Task: estimate the HSE06 fit to orders result for MgMoO3 in Pnma (transition: Néel).
Answer: Néel temperature in the mean-field approximation from a fit to HSE06 energies of magnetic configurations 298 K, Curie-Weiss temperature from HSE06 energy mapping 147 K, magnon bandwidth from HSE06 energy mapping 149 meV and HSE06 magnon velocity vm by the energy-mapping method 11.5 km/s

Task: estimate the r²SCAN result for Sn2Mg2Ca2Ba in R-3m.
Answer: average QTAIM charge of Ba 1.26 e, average QTAIM charge of Ca 1.21 e, average QTAIM charge of Mg 0.91 e and average QTAIM charge of Sn -2.75 e